Computed values

Compound, Space group, System, Theory, Remark, Result
Sc11Zn4Al9, Cmmm, -, DFT (r2SCAN), -, formation energy -0.4 eV/atom
In3SeF7, "P3m1, trigonal", -, r2SCAN and r2SCAN+rVV10, -, highest polar longitudinal frequency 519 cm-1
BaCu2In3, "P6/mmm, hexagonal", -, DFT (r2SCAN), -, interband ε2 (3 eV) 10; interband ε2 (5 eV) 5.2
La6CoRh2Pt, R3, -, DFT (r2SCAN), -, elastic constant (C11) 63.0 GPa; elastic constant (C12) 36.8 GPa; elastic constant (C13) 34.3 GPa; elastic constant (C33) 71.3 GPa; elastic constant (C44) 15.6 GPa; elastic constant (C14) 0.2 GPa
Sb(SO4)F3, P212121, -, r2SCAN+rVV10, -, electron density of states mass 0.71 m_e; effective density of conduction states at 300 K 1.5e+19 per cm³; distance to the next conduction band 1.03 eV; hole mass 12 m_e; hole density of states mass 8.4 m_e; effective density of valence states at 300 K 6.1e+20 per cm³
InPbS3, "P-31m, trigonal", -, r2SCAN+D3(BJ), without LO-TO splitting, highest zone-center phonon frequency 320 cm-1
BaPtAuSn2 (001), "P4/nmm, tetragonal", "top layer Ba, then Sn", DFT (r2SCAN), -, work function 1.8 eV
SrPtSb, "P-6m2, hexagonal", -, r2SCAN+rVV10, -, mean Bader charge (Sr) 1.45 e; mean Bader charge (Pt) -1.20 e; mean Bader charge (Sb) -0.25 e
Zr2TiNbN4 (11-20), "P-6m2, hexagonal", 4.6 Å thick, hybrid DFT (HSE06), doubtful: it includes the strain energy of another functional's geometry, surface energy 2.5 J/m2
CaMnFeF6, "P4_2nm, tetragonal", -, r2SCAN+U shifted to the HSE06 gap, -, onset of direct absorption at 1 per μm 5.51 eV; theoretical onset above band gap 1.73 eV; onset of direct absorption at 10 per μm 7.58 eV; direct absorption at 589 nm 0.00 per μm; efficiency of an ideal solar cell 0.5 μm thick by direct absorption 0.0 %
Ba6IrIn2, "P2_1/c, monoclinic", -, DFT (r2SCAN), -, electrons outside the atoms per formula unit 0.24
C7H8N2O3S, "P-1, triclinic", -, r2SCAN+rVV10, -, bulk over shear modulus 2.25; longitudinal sound speed 4.06 km/s; transverse sound speed 2.15 km/s; mean sound speed 2.40 km/s; Debye temperature 338 K; minimum lattice thermal conductivity 1.0 W/(m K)
WRhPt (100), "I4mm, tetragonal", 6.9 Å thick, DFT (LDA), -, density of states within about 0.2 eV of the Fermi level 0.952 states/eV per atom
Pnma Co2Si(101) on F-43m CdS(110), -, -, r2SCAN+rVV10, -, shortest distance across 2.13 Å; interface dipole 0.384 eV
thallium bismuth diselenide, "R-3m, rhombohedral", -, r2SCAN+rVV10 shifted to the HSE06 gap, -, theoretical onset above band gap 0.49 eV; onset of direct absorption at 10 per μm 1.74 eV; direct absorption at 589 nm 22 per μm; efficiency of an ideal solar cell 0.5 μm thick by direct absorption 11.4 %
TeSe3O, "P1, triclinic", -, r2SCAN+rVV10 and r2SCAN, signs depend on the cell's orientation, piezoelectric stress coefficient (e31) -0.02 C/m²; piezoelectric stress coefficient (e32) 0.01 C/m²; piezoelectric stress coefficient (e33) 0.24 C/m²; piezoelectric stress coefficient (e34) 0.21 C/m²; piezoelectric stress coefficient (e35) -0.09 C/m²; piezoelectric stress coefficient (e36) -0.09 C/m²
Be2GeSiP4, I-4, -, HSE06 + spin-orbit coupling, -, undoped Seebeck coefficient (900 K) 119 μV/K
WNb3Si3Ge, "Pm, monoclinic", -, DFT (PBEsol), -, density of states within about 0.2 eV of the Fermi level 0.485 states/eV per atom; shear modulus (Hill average) 49.50 GPa; Young's modulus (Hill average) 136.2 GPa; Poisson's ratio (Hill average) 0.376; longitudinal speed of sound in a polycrystal 5.507 km/s; transverse speed of sound in a polycrystal 2.455 km/s
Co4RhIr, "F-43m, cubic", -, DFT (r2SCAN), -, "electrons per atom (filled shells, Co 3d) 7.7; band centre from the Fermi level (filled shells, Co 3d) -3.35 eV; electrons per atom (filled shells, Rh 4d) 8.4; band centre from the Fermi level (filled shells, Rh 4d) -2.84 eV; electrons per atom (filled shells, Ir 5d) 8.1; band centre from the Fermi level (filled shells, Ir 5d) -3.10 eV"
CsInS2, "C2/c, monoclinic", at the lattice parameters of CsGaS2, DFT (r2SCAN), -, lowest optical phonon at the zone centre (negative if imaginary) 43.29 cm⁻¹; mean electronic relative permittivity 3.866; long-wavelength refractive index (mean over directions) 1.966
K2ZnGe2O6, "C222_1, orthorhombic", absolute temperature 300 K, DFT (r2SCAN), -, frequency below which heat is carried in 100 nm grains (50%) 55 cm-1; frequency below which heat is carried in 100 nm grains (90%) 289 cm-1
wurtzite gallium mononitride, "P6_3mc, hexagonal", Si_Ga–F_i complex, hybrid DFT (HSE06), Si_Ga–F_i(+2) can rearrange into a lower defect; F_i can rearrange into a lower defect, binding energy (positive if they attract) (Si_Ga(+1) + F_i(+1) → Si_Ga–F_i(+2)) -0.43 eV
TaSb2 (20-1) [C2/m] grown on TiAl3 (112) [I4/mmm], -, -, r2SCAN+rVV10, -, work of separation 1.92 J/m²; shortest distance across 2.65 Å; contact potential 0.65 eV
ordered Ba0.5Sr0.5F2, "I4_1/amd, tetragonal", absolute temperature 300 K, DFT (r2SCAN), -, cubic forces at classical thermal displacements percent of harmonic 22; four phonon percent of heat carrying phonons scattering 8; tunnelling percent of conductivity 8
NbIr3Ga2, P4/mmm, -, DFT (r2SCAN), -, colour CIELAB (L*) 79; colour CIELAB (a*) -5; colour CIELAB (b*) 9; colour CIELAB (C*) 10
Ta2O5-Al2O3-BaO glass (molar ratio 55.9:24.3:19.8), -, -, r2SCAN+rVV10, a learned potential made the glass; this method failed its lab check; its conductivities tend to be low, Allen-Feldman thermal conductivity at 300 K 0.619 W/(m K); thermal diffusivity at 300 K 0.288 mm²/s
Sr5Ge2P6 (110), "Pbam, orthorhombic", "top layer Sr, then P, Sr and GeP", r2SCAN+rVV10, -, work function 2.1 eV
K2NaVI6, R-3, -, r2SCAN+U+rVV10, -, energy above hull 49 meV/atom; density 4.00 g/cm³; formation energy with spin-orbit coupling -1.145 eV/atom
Nb7C2, C2/m, -, DFT (r2SCAN), -, volume 16 Å³/atom
a-Si0.6Zn0.4O1.6/4H-SiC heterojunction, -, -, r2SCAN with hybrid band edges, a learned potential made the glass, hole barrier 2.873 eV
Pnma SrHfO3(010) on C2/c V2Se9(110), -, -, r2SCAN+rVV10 with HSE06 band edges, -, valence offset (film less substrate) -1.93 eV; conduction offset (film less substrate) 2.28 eV
Ca4Ta2O9, "P2_1/c, monoclinic", "Li_Ca center, Wyckoff 4e, fractional coordinates (0.38, 0.02, 0.07), defect formation energy minimized over allowed chemical potentials", r2SCAN with HSE06 band edges, further charges may be stable, formation energy with Fermi level at valence band top (charge +1) 1.05 eV; formation energy with Fermi level at valence band top (charge 0) 1.53 eV; formation energy with Fermi level at valence band top (charge -1) 2.78 eV